crystal	space group	theory	result
As24Cd15FeP8Sn16	P1	r²SCAN+rVV10	volume of the unit cell (64 atoms) 1730 Å³
Al16Ba7LuO32	P1	DFT-r2SCAN	cell volume 826.0 Å³; number of atoms in the cell 56
F4HgPb	R-3m	DFT-r2SCAN	conventional cell volume (hexagonal axes) 282.1 Å³; number of atoms in the cell 18; volume per atom 15.67 Å³
CaZrGeO5	C2/c	CHGNet 0.3.0 (machine-learned potential)	cell volume 449.5 Å³; number of formula units Z 4; volume per atom 14.05 Å³
ordered Cd0.25Hg0.75Se0.25Te0.75	Amm2	r²SCAN+SOC	cell volume V (16 atoms) 537.7 Å³
CsTlTe	P3m1	DFT-PBEsol	unit cell volume (3 atoms) 131.2 Å³; volume per atom 43.74 Å³
NNb2	I41/amd	r²SCAN+rVV10	volume of the conventional unit cell 158.8 Å³; number of formula units Z 4
SnAl2O4	Cmcm	DFT-PBEsol	unit cell volume (Z = 4) 293.9 Å³